| Crystal | Symmetry | Case | Functional | Remark | Result |
|---|---|---|---|---|---|
| C16H20INO2 | P-1 | - | r2SCAN+rVV10 | - | V/N 9.6 A^3/atom |
| Ge2O6Zr | P-31m | - | LDA | doubtful | electron effective mass m* 0.83 mₑ |
| trirutile zinc tantalate | - | N-on-O substitution, 4f position, fractional coordinates 0.31, 0.31, 0, optimal growth conditions for forming this defect | r2SCAN with HSE06 band edges | - | formation energy at the VBM for charge state +1 1.53 eV; formation energy at the VBM for charge state 0 2.51 eV; formation energy at the VBM for charge state -1 3.96 eV |
| Pd3SnSr4 | Pmm2 | - | r2SCAN | - | per-atom electron population of the occupied Pd(4d) states 9.7; Pd 4d-band center vs. E_F (occupied states) -2.52 eV; per-atom electron population of the occupied Sn(5s) states 1.7; Sn 5s-band center vs. E_F (occupied states) -7.30 eV; per-atom electron population of the occupied Sn(5p) states 3.7; Sn 5p-band center vs. E_F (occupied states) -1.85 eV |
| crystalline RuV on amorphous ZrO2 with 4.5 O/nm² between them | - | - | r2SCAN | a learned potential made the glass; this method failed its lab check | Φ_m,eff 4.291 eV |
| BiBrSr4Te2 | I4/mmm | - | r2SCAN+D4 | - | heat of formation -1.87 eV/atom |
| Cu3NiO6Pd2 | I4122 | temperature: 300 | r2SCAN | without scattering by spins | max. principal κ_L (300 K, BTE, r2SCAN) 47.66 W/mK; average lattice thermal conductivity κ_L at 300 K without isotope scattering (Boltzmann transport equation, r2SCAN) 46.37 W/mK; BTE-calculated LTC along the a axis at 300 K using r2SCAN 47.66 W/mK; lattice thermal cond. κ_latt ∥ b (T = 300 K, r2SCAN, Boltzmann eq.) 47.66 W/mK; c-axis κ_lat at 300 K from first-principles Boltzmann transport (r²SCAN) 37.35 W/mK |
| Cr2NiO6Ti | R3 | - | r2SCAN+U and HSE06 | - | maximum TSM electromechanical coupling k² 3.5 %; largest effective transverse piezoelectric coefficient of a clamped film 0.77 C m⁻²; largest piezoelectric energy harvesting (PEH) figure of merit 4.7 GPa |
| rock-salt ScSe | Fm-3m | - | r2SCAN | - | λ 1.46; share of the total EPC constant due to the three lowest-frequency phonon branches 91 %; superconducting T_c 10 K; anisotropic T_c 11 K; McMillan T_c 9.3 K; critical temperature T_c estimated with the Allen–Dynes equation 10 K |
| Ta5Si3 deposited on Si (111) | - | - | r2SCAN with HSE06 band edges | - | Schottky barrier height for electrons 0.411 eV; Schottky barrier height for holes 0.708 eV |
| La2S2ScTe2 | I4/mmm | - | r2SCAN+rVV10 | - | V/N 27.1 A^3/atom |
| KPaTe2 | R-3m | - | r2SCAN+rVV10 | - | electronic DOS at the Fermi energy 0.39 per eV per atom |
| cubic Sc2O3 | Ia-3 | Si on Sc's site next to a vacancy of O | PBE0 | - | E(3+/2+) - E_VBM 4.08 eV; E(2+/+) - E_VBM 4.49 eV; E(+/-) - E_VBM 5.15 eV; E(-/3-) - E_VBM 5.61 eV |
| PtRuSb2Zr2 | I-42d | - | HSE06 | - | calculated direct band gap 1.86 eV; calculated band gap including spin-orbit coupling 1.59 eV; calculated smallest same-k valence-to-conduction gap with SOC 1.76 eV |
| CsMgRbSn | Amm2 | - | r2SCAN | - | per-atom electron population of the occupied Sn(5p) states 4.1; occupied Sn 5p band centre relative to the VBM -0.73 eV |
| La4C5Cl2 | C2/m | - | r2SCAN | - | per-atom electron population of the occupied Cl(3p) states 5.4; Cl 3p-band center vs. E_F (occupied states) -5.78 eV |
| Nb2TiZn | P4mm | - | r2SCAN | - | modulus of the zinc nuclear quadrupole coupling e²Qq/h 10.1 MHz; highest nuclear quadrupole resonance frequency of zinc 3.02 MHz |
| AuInSe2 | I-42m | - | r2SCAN+rVV10 | - | K/G 3.03; longitudinal sound velocity 2.33 km/s; transverse sound velocity 1.12 km/s; Debye velocity 1.25 km/s; Θ_D 123 K; theoretical minimum κ_L 0.28 W/mK |
| AlIn2Y2 | C2/m | - | r2SCAN | - | absorptive part ε_2 of the interband dielectric function averaged from 800 to 2500 nm 32 |
| Br7Cs2Ge2Rb | C2/m | vacancy on the Br sublattice, Wyckoff site 2b, x = 0, y = 0.5, z = 0 | r2SCAN+rVV10 with HSE06 band edges | further charges may be stable | E(+/0) - E_VBM 1.04 eV; E_CBM - E(+/0) 0.72 eV; E(0/-) - E_VBM 1.06 eV; E_CBM - E(0/-) 0.70 eV |
| B3O6Sb | C2 | CB electrons | HSE06 + spin-orbit coupling | - | largest ratio of power factor to scattering time at 300 K 4.0 ×10¹⁰ W/(m K² s); largest ratio of power factor to scattering time at 600 K 10 ×10¹⁰ W/(m K² s); largest ratio of power factor to scattering time at 900 K 18 ×10¹⁰ W/(m K² s) |
| CuRhSr3 | P21/m | - | r2SCAN | - | reflectivity at 450 nm 49 %; reflectivity at 550 nm 51 %; reflectivity at 633 nm 50 %; reflectivity at 650 nm 49 % |
| In5Ir2Ti4 | P2/m | - | r2SCAN | - | Ti 3d PDOS at E_F (states/eV/Ti atom) 0.70; Ir 5d PDOS at E_F (states/eV/Ir atom) 0.15; In 5s PDOS at E_F (states/eV/In atom) 0.014; In 5p PDOS at E_F (states/eV/In atom) 0.11 |
| CdMg2S4Zn | I-42m | - | r2SCAN | - | rms displacement of S along c at 298 K 0.102 angstrom; rms vibrational amplitude of sulfur in a direction perpendicular to c at 298 K 0.103 angstrom |